| Compound | Symmetry | Theory | Result |
|---|---|---|---|
| orthorhombic SnZnN2 | Pna21 | r²SCAN+rVV10 | cell volume V (16 atoms) 213.6 Å³; volume per atom 13.35 Å³ |
| geikielite (TiMgO3) | - | vdW-DF3-opt1 | cell volume V (hexagonal axes, 30 atoms) 307.0 Å³ |
| Sn4Ge3Si5 | Cm | GGA-PBE | cell volume V 669.3 Å³; number of atoms in the cell 24 |
| MnCu2O5 | Cc | r²SCAN+U | cell volume V 305.0 Å³; number of formula units Z 4 |
| Pt3Fe | P4/mmm | HSE | cell volume V 58.56 Å³; number of formula units Z 1 |
| HfScCN | P4/mmm | r²SCAN | cell volume V (Z = 1) 47.92 Å³ |
| CdAgCuSiS2Te2 | C2 | GGA-PBEsol | cell volume V (16 atoms) 386.1 Å³ |
| SnPd3 | R-3m | TM | cell volume V (hexagonal axes) 189.6 Å³; number of atoms in the cell 12 |
| SnPbSeS | P4/mmm | GGA-PBEsol | cell volume V (Z = 1) 104.4 Å³ |
| Ag | Im-3m | GGA-PBE | cell volume V (2 atoms) 35.98 Å³; volume per atom 17.99 Å³ |
| LaCu3Ti4O12 | Im-3 | r²SCAN+U | cell volume V (40 atoms) 418.0 Å³; volume per atom 10.45 Å³ |
| Al3InAs4 | R3m | GFN1-xTB (tight binding) | cell volume V (hexagonal axes) 545.6 Å³; number of formula units Z 3 |
| rock-salt MgS | Fm-3m | vdW-DF-cx | cell volume V 141.0 Å³; number of formula units Z 4 |
| SrGa2S4 | I422 | r²SCAN | cell volume V 332.9 Å³; number of atoms in the cell 14 |
| Ni4Ca2Ge3P | P-4m2 | r²SCAN | cell volume V 157.7 Å³; number of formula units Z 1; volume per atom 15.77 Å³ |
| VInO3 | R32 | CHGNet 0.3.0 (machine-learned potential) | cell volume V (hexagonal axes, Z = 6) 360.9 Å³ |
| PtSrBa | F-43m | r²SCAN+rVV10 | cell volume V (Z = 4) 418.7 Å³ |
| B2NP | R3m | PET-MAD-S 1.6 (machine-learned potential) | cell volume V (hexagonal axes) 105.9 Å³; number of formula units Z 3 |
| LiC12 | P6/mmm | GFN1-xTB (tight binding) | cell volume V (13 atoms) 110.8 Å³; volume per atom 8.523 Å³ |
| fluorite-type PtAl2 | Fm-3m | LAK | cell volume V 207.8 Å³; number of formula units Z 4 |
| AlAg3 | C2/c | r²SCAN+D3(BJ) | cell volume V 261.5 Å³; number of formula units Z 4; volume per atom 16.34 Å³ |
| Cu2Co13 | P-1 | r²SCAN | cell volume V 166.1 Å³; number of formula units Z 1 |
| PbTiO3 | Amm2 | GGA-PBEsol | cell volume V 123.5 Å³; number of atoms in the cell 10; volume per atom 12.35 Å³ |
| NiPdGe2 | P21/m | GGA-PBEsol | cell volume V (Z = 2) 115.9 Å³ |